First-principles data

silver (C2221, orthorhombic) by r²SCAN → volume of the unit cell 420.0 Å³, number of atoms in the cell 24
ZrLu3N4 (Pm-3m, cubic) by GGA-PBEsol → volume of the unit cell (Z = 1) 100.5 Å³
CdMnTe2 (P-4m2, tetragonal) by B1WC → volume of the unit cell (Z = 1) 130.2 Å³
Zn6ScCa5 (Cmmm, orthorhombic) by r²SCAN → volume of the unit cell 556.6 Å³, number of formula units Z 2
iridium monosilicide (P63/mmc, hexagonal) by GGA-PBEsol → volume of the unit cell (4 atoms) 59.54 Å³
K2SbNbO6 (P4/mmm, tetragonal) by SevenNet-0 (machine-learned potential) → volume of the unit cell (Z = 1) 132.7 Å³
C34H20F4O2 (P-1, triclinic) by HSE06+D3(BJ) → volume of the unit cell (60 atoms) 601.9 Å³
MnCo3B4 (Pmm2) by r²SCAN → volume of the unit cell 62.88 Å³, number of formula units Z 1
iron metagermanate clinopyroxene by r²SCAN → volume of the unit cell 452.8 Å³, number of formula units Z 8, volume per atom 11.32 Å³
Ga4In2PSb5 (P3m1, trigonal) by r²SCAN → volume of the unit cell 353.7 Å³, number of atoms in the cell 12
Ru2Sr3Se7 (I4/mmm, tetragonal) by GGA-PBEsol → volume of the unit cell (24 atoms) 567.0 Å³
WIr2O6 (P321, trigonal) by B3LYP → volume of the unit cell (Z = 3) 297.8 Å³
InSb2Te (P4/mmm) by r2SCAN+rVV10 → volume of the unit cell 116.8 Å³, number of atoms in the cell 4
Mn3Mg2LiO8 (R3m, rhombohedral) by GGA-PBEsol → volume of the unit cell (hexagonal axes) 412.2 Å³, number of atoms in the cell 42
Y2Al3Si (Pmm2) by r²SCAN → volume of the unit cell 126.3 Å³, number of atoms in the cell 6
NbBS (P-3m1, trigonal) by r2SCAN+rVV10 → volume of the unit cell (Z = 2) 84.60 Å³, volume per atom 14.10 Å³